Calculated properties

CoPt [Pmma] by DFT-r2SCAN → resistivity times mean free path along worst axis 12.1 ×10⁻¹⁶ Ω m², spin polarisation of current 52 %
La2PdGe [P21/m] by DFT-r2SCAN → absorption of a small sphere in water (400 to 700 nm) 18 μm²/μm³, absorption of a small sphere in water (700 to 1350 nm) 5.8 μm²/μm³
Pb3O(OH)2I2 [C2/m] by DFT-r2SCAN → electron density of states mass 0.49 m_e, effective density of conduction states at 300 K 8.7e+18 per cm³, distance to the next conduction band 0.49 eV, hole mass 1.9 m_e, hole density of states mass 4.8 m_e, effective density of valence states at 300 K 2.6e+20 per cm³
AlB2-type vanadium diboride [P6/mmm] by DFT-r2SCAN → resistivity times mean free path, ρλ (along c) 6.152 10⁻¹⁶ Ω m²